Calculated properties

r2SCAN predicts that MgPt9Al2 (space group P4/mmm) has a K0 of 232 GPa.

HSEsol gives CCl3F3Ge (space group C2/m) a calculated minimum direct energy gap of 6.361 eV.

r2SCAN+rVV10 gives rhombohedral antimony selenide a Sb-projected ⟨ωph⟩ of 92 cm-1 and a Se-projected ⟨ωph⟩ of 114 cm-1.

rev-vdW-DF2 gives a substitutional Ga impurity at the Al site in tetragonal Al₄Cu₂Fe (space group I4/mmm) (1/20 substitution) an electronic DOS in a window of about ±0.4 eV centered on the Fermi energy of 0.471 states/eV per atom.

r2SCAN gives orthorhombic Co₆Hf₅Sc (space group Cmmm) a number of 3d electrons per scandium atom in filled states of 1.9, a centre of gravity of the occupied Sc 3d states with respect to the Fermi energy of -2.14 eV, a number of 5d electrons per hafnium atom in filled states of 3.2, a centre of gravity of the occupied Hf 5d states with respect to the Fermi energy of -2.56 eV, a number of 3d electrons per cobalt atom in filled states of 7.8 and a centre of gravity of the occupied Co 3d states with respect to the Fermi energy of -2.37 eV.

r2SCAN predicts that orthorhombic ErCu₃O₈Se₂Cl (space group Pmmn) has a me* (DOS) of 3.0 m₀, a NC (300 K) of 1.3e+20 cm^-3, a ΔE to next CB (same spin) of 0.00 eV, an energy offset to the CBM of the other spin channel of 1.57 eV, an effective mass of holes of 2.0 m₀ and a density of states effective mass of holes of 1.7 m₀.

r2SCAN gives orthorhombic PdRb₂P₂ (space group Cmcm) a K0 of 23 GPa.

r2SCAN+U gives cubic WNiSrBaO₆ (space group F4̄3m) a Vzz(W) of -0.101 ×10²¹ V/m², a η of the EFG at W of 0.00, a Vzz(O) of 3.28 ×10²¹ V/m², a η of the EFG at O of 0.27, an O NQCC (absolute value) of 2.03 MHz and a highest O NQR frequency of 0.601 MHz.

r2SCAN predicts that orthorhombic Ag₂Mg₁₀La (space group Fmmm) has a Vzz(La) of 3.99 ×10²¹ V/m², a η of the EFG at La of 0.08, a La NQCC (absolute value) of 19.9 MHz, a highest La NQR frequency of 4.26 MHz, a Vzz(Ag) of -3.56 ×10²¹ V/m² and a η of the EFG at Ag of 0.93.

r2SCAN+U shifted to the HSE06 gap predicts that Ni(SO4)2 (space group R3) has a RI (long-wavelength limit) of 1.84, an ε∞ of 3.37, a n(589 nm) of 1.91, a birefringence Δn at long wavelengths of 0.048, a birefringence at 589 nm of 0.118 and a direct optical absorption onset E_onset at 1 μm⁻¹ of 1.58 eV.

r2SCAN gives tetragonal MgRbP (space group P4/nmm) a calculated lowest direct bandgap of 2.15 eV.

r2SCAN+rVV10 gives RaSrSTe (space group R3m) (+3% uniaxial strain along [0001]) a V/N of 36.6 A^3/atom.